Calculated properties

We ran r2SCAN on K2CaTe2O6 (R-3m) and found that its mean Bader basin volume (K) is 20.3 Å³, its mean Bader basin volume (Ca) is 11.7 Å³, its mean Bader basin volume (Te) is 20.5 Å³ and its mean Bader basin volume (O) is 18.2 Å³. We ran PBEsol on LiC (Immm) and found that its lowest optical phonon at the zone centre (negative if imaginary) is 290.5 cm⁻¹. We ran r2SCAN+rVV10 on hexagonal Ti2AlN(0001) grown on tetragonal Bi2O2Se(103) and found that its shortest distance across is 1.95 Å. We ran WC on ordered Ta0.75Nb0.25Co2Ga (Pm-3m) (remark: doubtful: it includes the strain energy of another functional's geometry) and found that its energy of mixing from TaCo2Ga and NbCo2Ga in the Fm-3m structure is -0.382 meV/atom. We ran r2SCAN+rVV10 on C7H14INaO6 (C2221) and found that its shear modulus is 4.6 GPa, its Young's modulus is 12.4 GPa, its Poisson ratio is 0.34, its density is 1.94 g/cm³, its hydrostatic bulk modulus is 11.3 GPa and its universal anisotropy index is 2.0. We ran vdW-DF-C09 on HgCaSrP2(110) (Cmc21) (12.3 Å thin film) and found that its surface electron affinity is 1.90 eV. We ran r2SCAN+rVV10 on ordered Cd0.8Zn0.2Se (R3m) and found that its isochoric specific heat at 298 K is 0.264 J/(g K). We ran r2SCAN+rVV10 on C14H8N2S2 (P21/c) and found that its quadrupole coupling size (S) is 27.8 MHz and its highest NQR line (S) is 15.0 MHz. We ran HSE06 on a disordered solid solution of Al1.792Ga0.208O3 (C2/m) and found that its computed band gap with spin-orbit coupling is 6.19 eV, its computed least direct gap is 6.46 eV and its computed gap bowing is 1.46 eV. We ran r2SCAN+rVV10 on V2Se9 (C2/c) (at 300 K) and found that its cubic forces at classical thermal displacements percent of harmonic is 18, its four phonon percent of heat carrying phonons scattering is 12 and its tunnelling percent of conductivity is 8. We ran r2SCAN+rVV10 on Sr8Sb5Te (I-4) and found that its elastic constant (C11) is 75.3 GPa, its elastic constant (C12) is 17.4 GPa, its elastic constant (C13) is 16.8 GPa, its elastic constant (C33) is 74.1 GPa, its elastic constant (C44) is 16.2 GPa and its elastic constant (C66) is 17.3 GPa. When Mn2CoGe (Imm2) (at 300 K) is calculated with r2SCAN (remark: metallic, and in good metals electrons carry most of the heat; the lattice part leaves out scattering by electrons, so may be too high), the lattice thermal conductivity is 6.4 W/(m K), the isotopically pure lattice thermal conductivity is 6.5 W/(m K), the lattice thermal conductivity in 100 nm grains is 5.6 W/(m K), the lattice thermal diffusivity is 2.2 mm²/s, the isochoric heat capacity is 2.96 MJ/(m³ K) and the heat capacity weighted anharmonic linewidth percent of frequency is 1.7. We ran r2SCAN on ZnZrSb2 (P4/mmm) and found that its states at the Fermi level is 0.33 per eV per atom. When Th2S3-type Ti2O3 is calculated with r2SCAN+U and HSE06, the static dielectric constant is 20.9. In the lab, Ti2O3 (corundum, R-3c) shows a static permittivity of 45 (approximate). When PuPa2Rb2Se6 (C2/m) is calculated with HSE06, the computed band gap is 0.51 eV. We ran rev-vdW-DF2 on SeO2 (P212121) (at 3 GPa) (remark: doubtful) and found that its hole mass (harmonic mean over directions) is 2.869 m_e. When KCo3Al6Si2 (P4mm) is calculated with r2SCAN, the formation energy is -0.24 eV/atom. We ran r2SCAN on SnHfSr2O6 (C2/m) (using the Sr2TiSnO6 cell parameters) (remark: without LO-TO splitting) and found that its highest zone-center phonon is 876 cm-1. When AgLaBaS3 (Cmcm) is calculated with r2SCAN, the lattice constant a is 4.254 Å, the lattice constant b is 13.78 Å, the lattice constant c is 10.78 Å, the density is 5.045 g/cm³ and the mean distance to the nearest neighbour is 2.702 Å. We ran r2SCAN+rVV10 on W2TaSe4S2 (R3m) and found that its plasma frequency is 1.58 eV, its rms Fermi velocity is 2.75 ×10⁵ m/s, its resistivity times mean free path is 59.1 ×10⁻¹⁶ Ω m², its lowest plasma frequency is 0.37 eV, its highest plasma frequency is 1.91 eV and its resistivity times mean free path along best axis is 40.3 ×10⁻¹⁶ Ω m². When ScPd2Ag (P4/mmm) is calculated with r2SCAN, the states at the Fermi level is 0.21 per eV per atom. When a substitutional aluminum impurity at the zinc site in chalcopyrite ZnGeAs2 (I-42d) (optimal growth conditions for forming the defect) is calculated with r2SCAN with HSE06 band edges (remark: further charges may be stable), the formation energy with Fermi level in mid gap is 0.38 eV. When AlCuSeS (Cc) (at T = 300 K) is calculated with r2SCAN, the lattice thermal conductivity is 5.7 W/(m K), the isotopically pure lattice thermal conductivity is 5.8 W/(m K), the lattice thermal conductivity in 100 nm grains is 2.4 W/(m K), the lattice thermal diffusivity is 3.1 mm²/s, the isochoric heat capacity is 1.86 MJ/(m³ K) and the heat capacity weighted anharmonic linewidth percent of frequency is 2.4. When ordered SrPt2In0.5Al1.5 (P-4m2) is calculated with r2SCAN, the plasma frequency is 4.96 eV, the rms Fermi velocity is 6.57 ×10⁵ m/s, the resistivity times mean free path is 13.7 ×10⁻¹⁶ Ω m², the lowest plasma frequency is 3.57 eV, the highest plasma frequency is 5.52 eV and the resistivity times mean free path along best axis is 10.8 ×10⁻¹⁶ Ω m². We ran r2SCAN on Zr2CoSi (Pmc21) and found that its electrons per atom (filled shells, Zr 4d) is 3.1, its band centre from the Fermi level (filled shells, Zr 4d) is -2.10 eV, its electrons per atom (filled shells, Co 3d) is 7.8, its band centre from the Fermi level (filled shells, Co 3d) is -2.32 eV, its electrons per atom (filled shells, Si 3p) is 3.2 and its band centre from the Fermi level (filled shells, Si 3p) is -3.02 eV. We ran r2SCAN on Suzuki phase CdNa6Cl8 and found that its electrons per atom (filled shells, Cd 4d) is 10, its band centre from the valence band top (filled shells, Cd 4d) is -6.20 eV, its electrons per atom (filled shells, Cl 3p) is 5.7 and its band centre from the valence band top (filled shells, Cl 3p) is -1.05 eV. We ran r2SCAN on Zn4MgSr (F-43m) and found that its volume is 19.3 Å³/atom. We ran r2SCAN on Ga3RuMg2 (P63/mmc) and found that its interband ε2 (3 eV) is 19 and its interband ε2 (5 eV) is 12. We ran PBEsol on Zn2Cd2BeTe5 (Imm2) and found that its lowest optical phonon at the zone centre (negative if imaginary) is 31.63 cm⁻¹. We ran r2SCAN with spin–orbit coupling on electrons in BaThBr6 (Pmma) (remark: The electrons are so heavy that they may hop rather than move in bands, which the calculation assumes) and found that its Seebeck coefficient at 300 K (doping 1e+18 per cm³) is -720 μV/K, its Seebeck coefficient at 300 K (doping 1e+19 per cm³) is -522 μV/K, its Seebeck coefficient at 300 K (doping 1e+20 per cm³) is -324 μV/K and its Seebeck coefficient at 300 K (doping 1e+21 per cm³) is -132 μV/K. We ran r2SCAN+rVV10 on InZnTlCl6 (P312) and found that its electron mass (in the ab plane) is 2.1 m_e and its electron mass (along c) is 1.1 m_e. When CuBiRbCl6 (C2) is calculated with r2SCAN+U+rVV10, the magnetisation is 0.042 T.